* monoclinic Sr2Ge3O8 in C2/m, nitrogen atom occupying an oxygen lattice site (NO), most favourable growth environment for this defect, position 4i, (x, y, z) = (0.09, 0, 0.4): r²SCAN with HSE06 band edges energy of defect formation with the Fermi level at the gap centre 2.88 eV
* monoclinic Ca2P2S6 in P21/c, hole carriers: HSE06 + spin-orbit coupling Seebeck coefficient at 300 K and a carrier concentration of 1e+18 cm⁻³ 691 μV K⁻¹, Seebeck coefficient at 300 K and a carrier concentration of 1e+19 cm⁻³ 493 μV K⁻¹, Seebeck coefficient at 300 K and a carrier concentration of 1e+20 cm⁻³ 297 μV K⁻¹, Seebeck coefficient at 300 K and a carrier concentration of 1e+21 cm⁻³ 118 μV K⁻¹
* monoclinic Cr2Fe3Rh4 in C2/m: r2SCAN average Bader volume of Cr 10.7 Å^3, average Bader volume of Fe 11.5 Å^3, average Bader volume of Rh 16.1 Å^3
* hexagonal LaScGa4 in P6/mmm: r2SCAN main component V_zz of the EFG tensor at La -1.31 ×10²¹ V/m², η of the EFG at La 0.00, La quadrupolar coupling constant C_Q (absolute value) 6.54 MHz, position of the highest-frequency peak in the lanthanum NQR spectrum 1.40 MHz, main component V_zz of the EFG tensor at Sc -1.03 ×10²¹ V/m², η of the EFG at Sc 0.00